VASP (PBEsol with hybrid band edges) predicts that CuBr with 50% CuI, doped with 10^17.9 cm⁻³ Li, grown at 230 °C with anion share 1 has a base-10 logarithm of the hole concentration per cm³ of 18.27, a thermal ionisation energy of the acceptor of 0.194 eV and a base-10 logarithm of the compensating charge per cubic centimeter of 17.74.
PBE0@PBE gives high quartz (silicon(IV) oxide) (uniaxial strain ∥ [0001]: +0.5%) a theoretical electronic band gap of 8.1 eV. As measured, unstrained SiO2 (quartz, P3121) has a band gap of 9.0 eV (approximate).